Calculations on CaPtO3 (P6322) with r²SCAN+SOC yield a spin-orbit-induced spin splitting in the valence band of 34 meV, a valence-band spin-splitting coefficient α of 0.36 eV Å, a CB spin splitting of 31 meV and a SOC-induced spin-splitting parameter α (conduction band) of 0.47 eV Å. Calculations on a random alloy of Ti1.5V0.5AlC (P63/mmc) with DFT-r2SCAN yield an average Ti–C bond length of 2.10 Å and an average V–C bond length of 2.03 Å.